Simulation summary

Calculations on Zn4Ta2O9 [P-3c1] with r2SCANh, of the electrons alone, at long wavelengths yield an optical birefringence of 0.074 and a refractive index n of 2.060. Calculations on MgV₂O₅ [Cmcm, no. 63] with HSE06, on the structure from r2SCAN+U, of the electrons alone, at long wavelengths yield an optical birefringence of 0.061 and a refractive index n of 1.844.